Calculated properties

DFT (PBEsol) run on HgZn3S2Se2 (space group Amm2) finished: lowest optical phonon frequency at Γ (imaginary shown as negative) = 24.31 cm⁻¹, average lattice thermal conductivity at 300 K = 3.161 W m-1 K-1, isotopically pure lattice thermal conductivity κ_pure at 300 K, averaged over x, y and z = 3.249 W m-1 K-1